According to HSE06, Zr at the Si position next to the K interstitial in low quartz (silicon dioxide) (remark: shallow levels aren't counted) has a highest stable charge of 1 e.